GaZn2Au4Ca (space group R-3m); r2SCAN meta-GGA; field gradient Vzz (Ca): 0.08 ×10²¹ V/m²; field gradient's asymmetry (Ca): 0.00; quadrupole coupling size (Ca): 0.080 MHz; highest NQR line (Ca): 0.017 MHz; field gradient Vzz (Zn): 6.26 ×10²¹ V/m²; field gradient's asymmetry (Zn): 0.00
MnCa4N4 (space group Pnma); r2SCAN meta-GGA; field gradient Vzz (Mn): -6.96 ×10²¹ V/m²; field gradient's asymmetry (Mn): 0.37; quadrupole coupling size (Mn): 55.5 MHz; highest NQR line (Mn): 16.2 MHz
CuSeS (space group P2/m); r2SCAN meta-GGA; field gradient Vzz (Se): 38.0 ×10²¹ V/m²; field gradient's asymmetry (Se): 0.15; field gradient Vzz (S): 18.6 ×10²¹ V/m²; field gradient's asymmetry (S): 0.09; quadrupole coupling size (S): 31.2 MHz; highest NQR line (S): 15.6 MHz
Tl2GeAs2S6 (space group P-3); r2SCAN+rVV10; field gradient Vzz (As): -18.6 ×10²¹ V/m²; field gradient's asymmetry (As): 0.00; quadrupole coupling size (As): 140 MHz; highest NQR line (As): 70.0 MHz; field gradient Vzz (S): -15.1 ×10²¹ V/m²; field gradient's asymmetry (S): 0.90